DFT results

crystal; space group; case; theory; result; experiment
Ba3CaSn2; Ibam; (110) surface, ending in half a plane of Ba over Ba, from the bulk band edges; r2SCAN meta-GGA; conduction band minimum below the vacuum level 1.75 eV; -
ScIn3GaN5; R3m, No. 160; -1.5% biaxial strain parallel to (0001); HSE06 hybrid DFT; "lattice parameter a 3.391 Å; c 42.54 Å; mass per unit volume 6.222 g cm⁻³; mean nearest-neighbor separation 2.060 Å; min. In–1NN distance 2.115 Å; longest In bond length in the first coordination shell 2.168 Å"; -
NASICON-type CaTi4(PO4)6; -; -; r2SCAN shifted to the HSE06 gap; "refractive index extrapolated to infinite wavelength 1.82; ε_inf 3.30; refractive index at 589 nm 1.86; long-wavelength birefringence 0.002; birefringence at 589 nm 0.000; reciprocal dispersive power 24"; -
YMg3Ir; P21/m, No. 11; -; r2SCAN meta-GGA; "number of 4d electrons per yttrium atom in filled states 2.4; EF-referenced center of mass of the occupied Y 4d partial DOS -2.19 eV; number of 5d electrons per iridium atom in filled states 8.5; EF-referenced center of mass of the occupied Ir 5d partial DOS -2.43 eV"; -
BaSi2P2; P42mc, No. 105; -; r2SCAN meta-GGA; "hydrostatic pressure coefficient of the energy gap -27.5 meV/GPa; theoretical volume deformation potential of the band gap aV 1.71 eV; theoretical derivative of the smallest direct gap with respect to ln V 1.90 eV; bulk modulus 62.0 GPa"; -
LaYAsS; R3m; -; r2SCAN+rVV10; "plasma frequency 4.48 eV; √⟨v_F²⟩ 7.62 ×10⁵ m/s; resistivity–mean free path product (ρλ) 19.2 ×10⁻¹⁶ Ω m²; minimum plasma energy ħω_p 4.25 eV; maximum plasma frequency 4.91 eV; resistivity scaling figure of merit ρλ for the best axis 16.3 ×10⁻¹⁶ Ω m²"; -
SrAl2Ge2; I4/mmm, No. 139; -; r2SCAN meta-GGA; "electric field gradient (EFG) Vzz at strontium nuclei 0.20 ×10²¹ V/m²; (Vxx − Vyy)/Vzz at the Sr site 0.00; magnitude of e²qQ/h at the Sr site 1.50 MHz; highest pure quadrupole resonance frequency of strontium 0.250 MHz; electric field gradient (EFG) Vzz at aluminum nuclei 0.27 ×10²¹ V/m²; (Vxx − Vyy)/Vzz at the Al site 0.00"; -
Ba5Zr2Ti2NbN10; P4, No. 75; wavelength: 1550, thickness: 10; r2SCAN+rVV10; difference in %R between polarizations (λ = 1550 nm) 51 points; -
galaxite (MnAl2O4); -; -; r2SCAN+rVV10; m_spin(Mn) 3.94 μ_B; ordered moment = 3.91 μB (cubic, for Mn, 4.2 K)
AgZnCrF6; P-31c; -; r2SCAN+U; saturation magnetization 0.28 T; -
CsK2CaBr5; Immm, No. 71; -; HSE06 hybrid DFT; "theoretical Eg (direct) 5.26 eV; theoretical fundamental gap including spin–orbit effects 5.17 eV"; -
CoBr2 (0001) surface; P-3m1, No. 164; outermost layer Br, subsurface Co, from the bulk band edges; HSE06 hybrid DFT; conduction band minimum below the vacuum level 3.93 eV; -